| Formula | Functional | Remark | Result |
|---|---|---|---|
| GaAs/GaAs0.5625P0.4375 on GaAs(001) | HSE06 + spin-orbit coupling | - | CBO (second layer − the first layer) 0.246 eV; VBO (first layer − the second layer) 0.122 eV; calculated Eg(first layer) 1.304 eV; calculated Eg(second layer) 1.672 eV |
| junction between ZnMgSe (Zn content 75%) and InAlP (In content 62.5%) on In0.9375Ga0.0625P(110) | HSE06 + spin-orbit coupling | this method failed a lab check: barrier for electrons | CBO (second layer − the first layer) 0.146 eV |
| junction between AlAs and AlAsSb (Sb content 12.5%) on GaAs(110) | HSE06 + spin-orbit coupling | - | CBO (second layer − the first layer) -0.055 eV; VBO (first layer − the second layer) -0.315 eV; calculated Eg(first layer) 1.969 eV; calculated Eg(second layer) 1.599 eV |
| junction between ZnSSe (Se content 31.25%) and AlP on Al0.8125Ga0.1875P(110) | HSE06 + spin-orbit coupling | this method failed a lab check: barrier for electrons | CBO (second layer − the first layer) -0.325 eV |
| LaScO3/KTa0.75Sb0.25O3 on KTa0.75Sb0.25O3(001) | a dielectric-dependent hybrid + spin-orbit coupling | this method failed a lab check: barrier for electrons | CBO (second layer − the first layer) -2.54 eV |
| KSbO3/KNbO3 on SrTiO3(001) | a dielectric-dependent hybrid + spin-orbit coupling | this method failed a lab check: barrier for electrons | CBO (second layer − the first layer) 1.92 eV |
| junction between Ge and Zn0.9375Mg0.0625S0.1875Se0.8125 on Ge(110) | HSE06 + spin-orbit coupling | this method failed a lab check: barrier for electrons | CBO (second layer − the first layer) 0.047 eV |
| junction between InGaSb (In content 18.75%) and In0.4375Al0.5625As0.75Sb0.25 on GaSb(001) | HSE06 + spin-orbit coupling | - | CBO (second layer − the first layer) -0.0901 eV; VBO (first layer − the second layer) 0.638 eV; calculated Eg(first layer) 0.425 eV; calculated Eg(second layer) 0.973 eV |